Computed values

With GGA-PBEsol, we obtain for Th4N4I3Br [I4mm] a calculated minimum direct energy gap of 2.596 eV.
Calculations on intermetallic CrMoNi$_{8}$ [P4/m] with GGA-PBEsol yield a formation energy of -0.06 eV atom⁻¹.
Calculations on intermetallic Ag$_{5}$Sn [R32] with AM05 yield a softest optical mode frequency at q = 0 (negative if unstable) of 72.20 cm^-1.
Calculations on a scandium substitutional on zirconium in ferroelectric orthorhombic zirconia (under the most favorable growth conditions for the defect) with r²SCAN with HSE06 band edges (remark: further charges may be stable) yield a midgap formation energy of -0.15 eV.
With r²SCAN, we obtain for intermetallic MnPd$_{14}$In [P4/mmm] a distance to the convex hull of 9 meV atom⁻¹, an energy of cohesion of 4.16 eV atom⁻¹ and a mass density of 11.35 g/cm3.
Calculations on intermetallic Mg$_{2}$CuAg$_{5}$ [Pbam] with r²SCAN yield a worst-axis ρ$_{0λ}$ of 9.54 ×10⁻¹⁶ Ω m².
With HSE, we obtain for a zinc substitutional on iron in intermetallic MnFe$_{2}$Ga$_{3}$ [Cmmm] (1 in every 12 substituted) a near-Fermi-level density of states (DOS, window half-width ≈ 0.4 eV) of 0.250 states/eV per atom, a spin polarisation near the Fermi level of 5.75 %, a total magnetization of the cell of 2.902 μB and a max. atomic spin moment m$_{s}$ of 3.927 μB.
With HSE, we obtain for the (101) surface of silver zinc aluminum telluride (AgZn$_{2}$AlTe$_{4}$) [I$\bar{4}$2m] (terminated by a half layer of Ag, with Te beneath, from the bulk band edges) a valence band maximum below the vacuum level of 5.57 eV.
Calculations on strontium palladium antimonide (Sr$_{2}$Pd$_{2}$Sb$_{3}$) [Cmcm] with r²SCAN+rVV10 yield a Pd–Sb nearest-neighbor distance of 2.71 Å, a Sr–Pd nearest-neighbor distance of 3.16 Å and a Sr–Sb nearest-neighbor distance of 3.28 Å.
With r²SCAN, we obtain for calcium nickel zinc germanide (CaNiZnGe$_{2}$) [I$\bar{4}$m2] a density of states at the Fermi level of 0.40 per eV per atom.
Calculations on the (33$\bar{1}$) surface of magnesium mercury selenide (Mg$_{2}$HgSe$_{3}$) [Cc] (Mg$_{2}$HgSe$_{3}$-terminated, with Mg$_{2}$HgSe$_{3}$ beneath, from the bulk band edges) with HSE yield a surface electron affinity χ of 4.29 eV.
Calculations on intermetallic Ni$_{3}$Pt$_{2}$ [R$\bar{3}$m] with r²SCAN yield an unsigned on-site spin magnetic moment (Pt, w/ SOC) of 0.19 μB and a spin contribution to the total magnetic moment with SOC of 2.93 μB per formula unit.
Calculations on BaCu(AsO$_{4}$)F [P2$_{1}$2$_{1}$2$_{1}$] (temperature: 100) with r²SCAN+U (remark: without scattering by spins) yield a lattice thermal conductivity along the most conductive direction at 100 K (BTE, r2SCAN+U) of 4.48 W/m·K, a κ$_{l}$,avg (100 K, isotopically pure, BTE, r²SCAN+U) of 3.88 W/m·K, a BTE-calculated LTC along the a axis at 100 K using r2SCAN+U of 3.00 W/m·K, a b-axis lattice thermal conductivity κ$_{l}$ at T = 100 K from Boltzmann transport theory at the r²SCAN+U level of 4.10 W/m·K and a r²SCAN+U Boltzmann transport lattice thermal conductivity κ$_{lat}$ along [001] at 100 K of 4.48 W/m·K.
Calculations on bismuth titanate (Bi$_{4}$Ti$_{3}$O$_{12}$) [Pc] with r²SCAN yield an electron effective mass along c of 0.93 m_0 and a b-axis electron effective mass of 1.1 m_0.
Calculations on intermetallic ScRh$_{2}$Sn$_{2}$ [Pmmn] with r²SCAN yield a R(450 nm) of 42 %, a R(550 nm) of 44 %, a R(633 nm) of 47 % and a R(650 nm) of 48 %.
Calculations on C$_{14}$H$_{14}$B$_{2}$CuN$_{2}$O$_{8}$S$_{4}$ [P$\bar{1}$] with r²SCAN+rVV10 yield a mean Bader atomic volume of nitrogen of 13.0 Å³, a mean Bader atomic volume of hydrogen of 4.2 Å³, a mean Bader atomic volume of copper of 11.8 Å³, a mean Bader atomic volume of boron of 2.0 Å³, a mean Bader atomic volume of carbon of 9.6 Å³ and a mean Bader atomic volume of oxygen of 18.1 Å³.
Calculations on K6OBr2Cl2 [C2/m] with r²SCAN+rVV10 yield an electron DOS effective mass of 0.56 m_0, an effective density of states in the conduction band at 300 K of 1.1e+19 cm⁻³, an energy offset of the second conduction band from the first of 2.17 eV, a hole density-of-states effective mass of 29 m_0, a hole effective density of states (Nv) at 300 K of 4e+21 cm⁻³ and a ΔE(VB1–VB2) of 0.03 eV.
Calculations on scandium thallium oxide (Sc$_{6}$Tl$_{2}$O) [Fm$\bar{3}$m] with r²SCAN yield a largest site-resolved magnetic moment of 0.32 μB, a volume magnetization μ$_{0M}$ of 0.26 T, an unsigned degree of spin polarisation at E$_{F}$ of 85 % and a min(E$_{non}$-FM) − E$_{FM}$ of 9 meV per magnetic atom.
With r²SCAN, we obtain for intermetallic LaY$_{2}$Ni$_{4}$Ga$_{2}$ [C2/m] an unscreened intraband plasma energy of 3.26 eV, a lowest bare plasma energy over all polarisations of 2.42 eV, a lowest volume plasmon energy E$_{p}$ of 13.24 eV, a Q$_{LSP}$ (−ε′/ε″) at 633 nm of 0.18, a solar absorptance α$_{s}$ (opaque) of 40 % and a luminous transmittance T$_{lum}$ for a 10 nm thin film of 28 %.
With r²SCAN, we obtain for intermetallic CaCu$_{2}$ZnAl [Imm2] a PDOS(E$_{F}$) of calcium 3d orbitals per eV per atom of Ca of 0.68, a PDOS(E$_{F}$) of copper 3d orbitals per eV per atom of Cu of 0.10, a PDOS(E$_{F}$) of zinc 3d orbitals per eV per atom of Zn of 0.012 and a PDOS(E$_{F}$) of aluminum 3p orbitals per eV per atom of Al of 0.64.
Calculations on zinc cobaltite (ZnCo$_{2}$O$_{4}$) [Fd$\bar{3}$m] with r²SCAN+U yield an averaged LO-phonon energy E$_{LO}$ of 68 meV.
With HSE06 with spin–orbit coupling, we obtain for mobile electrons in copper niobium oxide (CuNb$_{3}$O$_{8}$) [P2$_{1}$/c] a thermoelectric power (TEP) at 300 K with doping of 1e+18 per cubic centimetre of -677 μV/K, a thermoelectric power (TEP) at 300 K with doping of 1e+19 per cubic centimetre of -479 μV/K, a thermoelectric power (TEP) at 300 K with doping of 1e+20 per cubic centimetre of -284 μV/K and a thermoelectric power (TEP) at 300 K with doping of 1e+21 per cubic centimetre of -115 μV/K.
Calculations on interstitial In in InVO4 [Cmcm] with r²SCAN with HSE06 band edges yield an E(2+/3+) - E$_{VBM}$ of 2.46 eV, an E$_{CBM}$ - E(2+/3+) of 2.25 eV, an E(+/2+) - E$_{VBM}$ of 3.56 eV, an E$_{CBM}$ - E(+/2+) of 1.15 eV, an E(−/+) - E$_{VBM}$ of 3.88 eV and an E$_{CBM}$ - E(−/+) of 0.83 eV.
Calculations on C$_{4}$H$_{5}$N$_{3}$O$_{4}$S [P2$_{1}$/c] with r²SCAN+rVV10 yield a ΔE(VB1–VB2) of 0.00 eV.
With r²SCAN, we obtain for intermetallic NbW$_{6}$Mo [Cmmm] a color coordinate L* of 80, a CIELAB red-green coordinate a* of 1, a CIELAB yellow-blue coordinate b* of 3 and a colour coordinate C* (CIELAB) of 3.
With rVV10, we obtain for PdSiS$_{3}$ [C2/m] a formation energy of -0.62 eV atom⁻¹.
Calculations on half-Heusler ZrRhBi with r²SCAN yield a position of the strongest Raman peak of 192 cm^-1, a percentage contribution of the strongest mode to the total integrated Raman intensity of 99, a Raman scattering efficiency of the most intense mode of 11000 ×10⁻⁹ per cm per sr, a total Raman scattering efficiency of 11000 ×10⁻⁹ per cm per sr and a directionally averaged high-frequency permittivity of 17.29.
With r²SCAN, we obtain for intermetallic PtCu$_{2}$Zn$_{3}$ [P4/mmm] (using the PtAu$_{2}$Zn$_{3}$ cell parameters) a mean nearest-neighbour (NN) spacing of 2.709 Å and a mean Cu-site bond distance (CN = 12) of 2.785 Å.
Calculations on Rb$_{2}$AuSbS$_{4}$ [Pbcm] with r²SCAN+rVV10 yield a V$_{zz}$(Sb) of -8.67 ×10²¹ V/m², a Sb-site field-gradient asymmetry parameter of 0.42, a Sb quadrupolar coupling magnitude of 114 MHz and a highest Sb NQR frequency of 33.1 MHz.
Calculations on WF6 [Pnma] with r²SCAN+rVV10 yield a distance to the convex hull of 0.0 meV atom⁻¹, an energy of cohesion of 4.87 eV atom⁻¹, a mass density of 5.23 g/cm3 and a formation energy with SOC of -2.898 eV atom⁻¹. As measured, it has a density of 4.56 g/cm³ (orthorhombic). As measured, WF6 (phase not stated) has a formation enthalpy of -418.2 kcal/mol (solid, referred to 298 K, above its melting point).
Calculations on magnesium selenide (MgSe$_{2}$) [P6$_{3}$/mmc] with LDA (VWN) (remark: doubtful: it includes the strain energy of another functional's geometry) yield an energy relative to the Pa$\bar{3}$ phase of 529.9 meV atom⁻¹.
Calculations on barium zinc cobalt fluoride (BaZnCo$_{2}$F$_{8}$) [P$\bar{1}$] with r²SCAN+U yield a Zn quadrupolar coupling magnitude of 11.2 MHz, a highest Zn NQR frequency of 3.03 MHz, a V$_{zz}$(Co) of 6.45 ×10²¹ V/m², a Co-site field-gradient asymmetry parameter of 0.73, a Co quadrupolar coupling magnitude of 65.5 MHz and a highest Co NQR frequency of 13.2 MHz.